Formula  Space group  Case  Method  Remark  Result
C$_2$HfSn  P$\bar{4}$m2  -  vdW-DF-cx  without LO-TO splitting  maximum zone-center phonon frequency (no LO-TO splitting) 654 cm⁻¹
Cs$_3$F$_4$K  Pm$\bar{3}$m  -  PBE+D3(BJ)  -  cell volume per atom 26.4 Å^3/atom
Cd$_4$Ni  Im$\bar{3}$m  -  DFT-r2SCAN  -  ρ 7.73 g/cc; cohesive energy per atom 1.80 eV per atom; total DOS at the Fermi energy 0.312 per eV per atom
CdSr  Pm$\bar{3}$m  [001]–[110] shear strain: +2.25%  DFT-PBEsol  doubtful: the differences between the cells may be largely numerical noise or rounding  isotropically averaged Drude plasma energy 4.840 eV; direction-averaged resistivity scaling figure of merit (ρ$_{0λ}$) 14.92 10⁻¹⁶ Ω m²